| compound | lab value | theory | remark | result |
|---|---|---|---|---|
| c-BN(110) deposited on Zn3P2(100), fit 2 | - | r2SCAN+rVV10 | - | ideal work of separation 0.666 J m⁻²; minimum interfacial distance 2.02 Å; interface dipole potential step ΔV 0.293 eV |
| In(110) deposited on Nb3Si2(110) | - | r2SCAN+rVV10 | - | ideal work of separation 2.75 J m⁻²; minimum interfacial distance 2.85 Å; ΔΦ (In relative to Nb3Si2) -0.480 eV |
| Co2Al9(101) deposited on Nb3Au(111) | - | r2SCAN+rVV10 | - | ideal work of separation 3.99 J m⁻²; minimum interfacial distance 2.42 Å; ΔΦ (Co2Al9 relative to Nb3Au) 0.26 eV |
| P41212 SiO2(101) on I41/amd LuPO4(110) | - | r2SCAN+rVV10 | - | ideal work of separation 2.01 J m⁻²; minimum interfacial distance 1.69 Å; interface dipole potential step ΔV 1.94 eV |
| ThN(100) deposited on MgS(100), fit 2 | - | r2SCAN+rVV10 | this method failed a lab check: work of separation | ideal work of separation 0.822 J m⁻² |
| TiAl(101) on top of TiAl-terminated Ti3AlC(111) (antiperovskite type) | - | r2SCAN+rVV10 | - | ideal work of separation 4.16 J m⁻²; work of adhesion (capped at twice the metal surface energy) 4.09 J m⁻²; contact angle θ 0 °; equilibrium interface separation d_eq 2.28 Å |
| NdS(100) deposited on tetragonal HfO2(001) | - | r2SCAN+rVV10 | this method failed a lab check: work of separation | ideal work of separation 0.90 J m⁻² |
| Li(110) deposited on PtSb(10-10) | - | r2SCAN+rVV10 | - | ideal work of separation 1.99 J m⁻²; minimum interfacial distance 2.60 Å; ΔΦ (Li relative to PtSb) -1.37 eV |
| I-42d AgGaS2(110) on Cmcm Ta3N5(001) | - | r2SCAN+rVV10 | - | ideal work of separation 1.39 J m⁻²; minimum interfacial distance 1.92 Å; interface dipole potential step ΔV 1.37 eV |
| ZnSe(100) deposited on Na2Se(111), fit 2 | - | r2SCAN+rVV10 | - | ideal work of separation 0.638 J m⁻²; minimum interfacial distance 2.43 Å; interface dipole potential step ΔV 2.19 eV |
| Rh(111) on top of Al2SiO5(101) (andalusite type) | - | r2SCAN+rVV10 | this method failed a lab check: a work of adhesion's change between two substrates | ideal work of separation 0.95 J m⁻²; work of adhesion (capped at twice the metal surface energy) 0.95 J m⁻²; contact angle θ 130 ° |
| Sn(100) on top of Al2O3(100) (β-gallia structure) | Sn on Al2O3: work of adhesion 0.204 J/m² (liquid metal, at metal's melting point) | r2SCAN+rVV10 | this method failed a lab check: a work of adhesion's change between two substrates | ideal work of separation 0.350 J m⁻²; work of adhesion (capped at twice the metal surface energy) 0.354 J m⁻² |
| FeNi3(100) deposited on CsPbF3(100) | - | r2SCAN+rVV10 | this method failed a lab check: work of separation | ideal work of separation 0.88 J m⁻² |
| Bi2O2Se(103) deposited on InGaP2(100) [zincblende (110)] | - | r2SCAN+rVV10 | - | ideal work of separation 0.726 J m⁻²; minimum interfacial distance 1.63 Å; interface dipole potential step ΔV -0.979 eV |
| Sr3SiO5(101) deposited on InN(0001)A | - | r2SCAN+rVV10 | - | ideal work of separation 1.77 J m⁻²; minimum interfacial distance 2.07 Å |
| GaS(0001) deposited on GaGeTe(0001) | - | r2SCAN+rVV10 | - | ideal work of separation 0.203 J m⁻²; minimum interfacial distance 3.77 Å; interface dipole potential step ΔV -0.00944 eV |
| BiOF(001) deposited on LiC(011) | - | r2SCAN+rVV10 | - | ideal work of separation 0.701 J m⁻²; minimum interfacial distance 1.93 Å; interface dipole potential step ΔV 0.0483 eV |
| MgAs4(101) deposited on TaBO4(110) | - | r2SCAN+rVV10 | - | ideal work of separation 0.60 J m⁻²; minimum interfacial distance 1.91 Å; interface dipole potential step ΔV -0.56 eV |
| AuSn(10-10) deposited on PtSn(10-10) | - | r2SCAN+rVV10 | - | ideal work of separation 2.18 J m⁻²; minimum interfacial distance 2.72 Å; ΔΦ (AuSn relative to PtSn) -0.254 eV |
| TaS2(0001) deposited on Mn2Au(103), fit 2 | - | r2SCAN+rVV10 | - | ideal work of separation 1.95 J m⁻²; minimum interfacial distance 2.37 Å; ΔΦ (TaS2 relative to Mn2Au) 1.62 eV |
| Ge(100) deposited on KMgF3(100) | - | r2SCAN+rVV10 | - | ideal work of separation 0.48 J m⁻²; minimum interfacial distance 2.59 Å; interface dipole potential step ΔV 0.76 eV |
| Bi4Se3(0001) deposited on CaAg(001) | - | r2SCAN+rVV10 | - | ideal work of separation 1.75 J m⁻²; minimum interfacial distance 2.65 Å; ΔΦ (Bi4Se3 relative to CaAg) 1.88 eV |
| P63/mmc Al5C3N(0001) on P63mc CdSe(0001)A | - | r2SCAN+rVV10 | - | ideal work of separation 0.524 J m⁻²; minimum interfacial distance 2.74 Å; interface dipole potential step ΔV -0.899 eV |
| Cr(100) deposited on tetragonal YSi2(001) | - | r2SCAN+rVV10 | - | ideal work of separation 3.15 J m⁻²; minimum interfacial distance 2.40 Å; ΔΦ (Cr relative to YSi2) -0.70 eV |